LiRhH in P4/mmm
functional: DFT (r2SCAN)
magnetic moment per atom: 0.07 Bohr magnetons per atom

Hf3Zr2N6 in C2/m
functional: DFT (r2SCAN)
magnetic moment per atom: 0.00 Bohr magnetons per atom

monoclinic ordered Zn2NI0.5Cl0.5 in Pc
functional: DFT (PBE)
magnetic moment per atom: 0.00 Bohr magnetons per atom

FeVMoO7 in P21/c
functional: r2SCAN+U
magnetic moment per atom: 0.00 Bohr magnetons per atom

LiNiCl3 in Fddd
functional: r2SCAN+U
magnetic moment per atom: 0.40 Bohr magnetons per atom

tetragonal Os2Ta2Ti in I4/mmm
functional: DFT (PBE)
magnetic moment per atom: 0.00 Bohr magnetons per atom

hexagonal CaNiO3 in P63/mmc
functional: r2SCAN+U
magnetic moment per atom: 0.00 Bohr magnetons per atom

orthorhombic Be2N3P in Imm2
functional: DFT (PBE)
magnetic moment per atom: 0.00 Bohr magnetons per atom

monoclinic Ca5O11Y4 in C2/m
functional: DFT (r2SCAN)
magnetic moment per atom: 0.00 Bohr magnetons per atom

orthorhombic Al2B4MoTc3 in Cmcm
functional: DFT (r2SCAN)
magnetic moment per atom: 0.00 Bohr magnetons per atom

monoclinic AlF2H2K in Pc
functional: r2SCAN+rVV10
magnetic moment per atom: 0.00 Bohr magnetons per atom

cubic Pb3Rb4Sn in P-43n
functional: r2SCAN+rVV10
magnetic moment per atom: 0.00 Bohr magnetons per atom

Zr2VRu3Si3 in Amm2, +3% uniaxial strain along [001]
functional: DFT (PBEsol)
magnetic moment per atom: 0.00 Bohr magnetons per atom

rhombohedral yttrium oxybromide in R-3m
functional: DFT (r2SCAN)
magnetic moment per atom: 0.00 Bohr magnetons per atom

Na3LiMn2O6 in C2/m
functional: r2SCAN+U
remark: the magnetic order is undecided
magnetic moment per atom: 0.50 Bohr magnetons per atom

trigonal Ag2CuRu in P3m1, at the lattice parameters of Ag2CuAl
functional: revPBE
remark: doubtful
magnetic moment per atom: 0.17 Bohr magnetons per atom